{"compound": "MoZrN₂", "space_group": "P3̄m1, #164", "method": "PET-OMat-S (machine-learned potential)", "cell volume (4 atoms) [Å³]": 44.77}
{"compound": "InPt₂Mg", "space_group": "I4/mmm, #139", "method": "HSE06", "cell volume (8 atoms) [Å³]": 131.7}
{"compound": "InPt₂Ca₂", "space_group": "C2/c, #15", "method": "r²SCAN", "cell volume (Z = 4) [Å³]": 452.8}
{"compound": "B1 CdO", "method": "PBEsol", "cell volume (8 atoms) [Å³]": 104.3}
{"compound": "In₅CrZr", "space_group": "P4/mmm, #123", "method": "r²SCAN", "cell volume (Z = 1) [Å³]": 156.9, "volume per atom [Å³]": 22.42}
{"compound": "ZnTe", "space_group": "P63mc", "method": "bond-order (force field)", "cell volume (8 atoms) [Å³]": 219.2}
{"compound": "CsRbH2S2", "space_group": "Pm", "method": "PBEsol", "cell volume [Å³]": 166.0, "number of formula units Z": 1, "volume per atom [Å³]": 27.67}
{"compound": "ZnW₂Ti₃", "space_group": "Cmmm, #65", "method": "r²SCAN", "cell volume [Å³]": 188.9, "number of atoms in the cell": 12}
{"compound": "ZnCu₂SiS₄", "space_group": "Pmn2₁, #31", "method": "vdW-DF2", "cell volume [Å³]": 320.2, "number of atoms in the cell": 16}
{"compound": "Cu₃InO₂", "space_group": "Cmce, #64", "method": "SevenNet-0 (machine-learned potential)", "cell volume [Å³]": 356.8, "number of formula units Z": 4, "volume per atom [Å³]": 14.87}
{"compound": "RhIr2Pt2", "space_group": "I4/mmm", "method": "r²SCAN", "cell volume (Z = 2) [Å³]": 145.7, "volume per atom [Å³]": 14.57}
{"compound": "TcCl₂F₂", "space_group": "I4̄2m, #121", "method": "r²SCAN", "cell volume [Å³]": 387.0, "number of formula units Z": 4}